{"compound": "IrO₂H", "space_group": "Pnnm, orthorhombic", "method": "r2SCAN+rVV10", "unit cell volume [Å³]": 66.72, "number of atoms in the cell": 8}
{"compound": "Bi₂GeO₅", "space_group": "Cmc2₁, orthorhombic", "method": "DFT (r2SCAN)", "cell volume [Å³]": 468.8, "number of atoms in the cell": 32}
{"compound": "Mg2CdZnSe4", "space_group": "C2/m", "method": "DFT (PBEsol)", "cell volume V [Å³]": 326.1, "number of atoms in the cell": 16}
{"compound": "Cs2NbF6", "space_group": "P-3m1", "method": "DFT (r2SCAN)", "unit cell volume (9 atoms) [Å³]": 173.4, "volume per atom [Å³]": 19.27}